According to GGA-PBEsol, ordered Hg0.5Zn0.5S [R3m] has a cell volume V (hexagonal axes, 12 atoms) of 266.5 Å³. At the GGA-PBEsol level, GeC [P3m1] shows a volume of the unit cell of 237.6 Å³, a number of atoms in the cell of 20 and a volume per atom of 11.88 Å³. According to r²SCAN, Cr2Pd9Te [P4/mmm] has a unit-cell volume of 184.8 Å³ and a number of formula units Z of 1. According to GGA-PBE, antiperovskite Sr3NBi has a volume of the unit cell of 145.3 Å³ and a number of formula units Z of 1. At the r2SCAN+rVV10 level, InGeSb [P3m1] shows a cell volume V of 184.5 Å³, a number of formula units Z of 2 and a volume per atom of 30.75 Å³. At the GGA-PBEsol level, ScMoCr4 [F-43m] shows a cell volume V of 320.7 Å³ and a number of atoms in the cell of 24. At the r²SCAN level, wurtzite-derived Mg2SbN3 [Cmc21] shows a unit cell volume of 324.0 Å³, a number of formula units Z of 4 and a volume per atom of 13.50 Å³. According to MACE-MPA-0+D3(BJ) (machine-learned potential), CaSnBi2O8 [Immm] has a unit cell volume (48 atoms) of 684.9 Å³.